Simulation summary

Pd2Ta5N4 (#194) by r2SCAN meta-GGA => total spin moment 0.00 μB per formula unit
LaCdZn3 (#63) by r2SCAN meta-GGA => total spin moment 0.00 μB per formula unit
L12 PtNi3 (Pm-3m) by HSE06 hybrid DFT => total spin moment 2.88 μB per formula unit
Li5BO4 (#11) by r2SCAN+rVV10 => total spin moment 0.00 μB per formula unit
WPd3 (#166) by r2SCAN meta-GGA => total spin moment 0.00 μB per formula unit
MnAuTe2 (I-42d) by r2SCAN meta-GGA => total spin moment 4.0 μB per formula unit
rutile iridium oxide by revTPSS => total spin moment 0.00 μB per formula unit
FeHfNS2 (#164) by r2SCAN+rVV10 (remark: the magnetic order is undecided) => total spin moment 0.00 μB per formula unit
Co2NiIn (P4/mmm) by r2SCAN meta-GGA (remark: another spin order may be lower) => total spin moment 3.45 μB per formula unit
Ti4Ni3 (#191) by r2SCAN meta-GGA => total spin moment 0.00 μB per formula unit
HoSeF (#62) by rev-vdW-DF2 (remark: 4f moments left out) => total spin moment 0.00 μB per formula unit
Zr4GaC2 (#63) by r2SCAN meta-GGA => total spin moment 0.00 μB per formula unit
ZrMoSe2Te2 (#10) by r2SCAN+rVV10 (remark: another spin order may be lower) => total spin moment 1.49 μB per formula unit
Os2HfAl (#225) by r2SCAN meta-GGA => total spin moment 0.00 μB per formula unit
MnCo5P (#123) by PBEsol+SOC (remark: another spin order may be lower) => total spin moment 2.04 μB per formula unit
niobium indium carbide MAX phase by r2SCAN meta-GGA => total spin moment 0.00 μB per formula unit